DFT results

DFT-r2SCAN gives ScAgGa6 (Cmmm) a ρλ product along the least favorable axis of 14.1 ×10⁻¹⁶ Ω m².
DFT-r2SCAN gives Pd9PtAu2 (P4/mmm) a ρλ product along the least favorable axis of 9.05 ×10⁻¹⁶ Ω m² and a spin polarization of the current of 18 %.
DFT-r2SCAN gives Sc2AuZn3 (Pmm2) a ρλ product along the least favorable axis of 23.7 ×10⁻¹⁶ Ω m².
DFT-r2SCAN gives CeAg2Ge2 (I4/mmm) a ρλ product along the least favorable axis of 24.8 ×10⁻¹⁶ Ω m² and a spin polarization of the current of -18 %.
DFT-r2SCAN predicts that Y2Fe2RhIr2B4 (Fmmm) has a ρλ product along the least favorable axis of 34.0 ×10⁻¹⁶ Ω m².
DFT-r2SCAN predicts that Ir2Zn3Al8 (Cmmm) has a ρλ product along the least favorable axis of 17.9 ×10⁻¹⁶ Ω m².
DFT-r2SCAN gives Li4RhPdTl2 (P-4m2) a ρλ product along the least favorable axis of 13.6 ×10⁻¹⁶ Ω m².
DFT-r2SCAN gives HfZr5In4 (P4/mmm) a ρλ product along the least favorable axis of 37.3 ×10⁻¹⁶ Ω m².
DFT-r2SCAN predicts that NaPb2OsO6 (P2_1/c) has a ρλ product along the least favorable axis of 57.5 ×10⁻¹⁶ Ω m² and a spin polarization of the current of 99 %.
DFT-r2SCAN predicts that La2PtZnIn (P21/m) has a ρλ product along the least favorable axis of 38.9 ×10⁻¹⁶ Ω m².
DFT-r2SCAN gives Y3Pt4Ge4 (Immm) a ρλ product along the least favorable axis of 37.1 ×10⁻¹⁶ Ω m².
DFT-r2SCAN predicts that Al2B24C (Pnn2) has a ρλ product along the least favorable axis of 52.4 ×10⁻¹⁶ Ω m².
DFT-r2SCAN gives Y10Ge3As3 (P-62m) a ρλ product along the least favorable axis of 36.2 ×10⁻¹⁶ Ω m².
DFT-r2SCAN predicts that Ag4Bi3InS8 (R-3m) has a ρλ product along the least favorable axis of 386 ×10⁻¹⁶ Ω m².
DFT-r2SCAN predicts that Ba7Au5 (C2/m) has a ρλ product along the least favorable axis of 54.7 ×10⁻¹⁶ Ω m².
DFT-r2SCAN predicts that YPtAl2 (Pnma) has a ρλ product along the least favorable axis of 50.0 ×10⁻¹⁶ Ω m².
DFT-r2SCAN gives TaNbInC (P-3m1) a ρλ product along the least favorable axis of 25.1 ×10⁻¹⁶ Ω m².
DFT-r2SCAN predicts that Sm2Mn2Fe15 (R-3m) has a ρλ product along the least favorable axis of 21.5 ×10⁻¹⁶ Ω m² and a spin polarization of the current of 73 %.
DFT-r2SCAN gives BaRh2Sb2 (P4/nmm) a ρλ product along the least favorable axis of 56.9 ×10⁻¹⁶ Ω m².
DFT-r2SCAN predicts that La2Rh5Ge4 (Fmmm) has a ρλ product along the least favorable axis of 31.6 ×10⁻¹⁶ Ω m².
DFT-r2SCAN predicts that CePdCd (P-62m) has a ρλ product along the least favorable axis of 23.1 ×10⁻¹⁶ Ω m² and a spin polarization of the current of -16 %.
DFT-r2SCAN gives La3Rh2Ge4 (C2/m) a ρλ product along the least favorable axis of 40.3 ×10⁻¹⁶ Ω m².
DFT-r2SCAN gives LaPdPtIn (R3m) a ρλ product along the least favorable axis of 23.4 ×10⁻¹⁶ Ω m².
DFT-r2SCAN gives La3Rh8Bi (R3m) a ρλ product along the least favorable axis of 22.7 ×10⁻¹⁶ Ω m².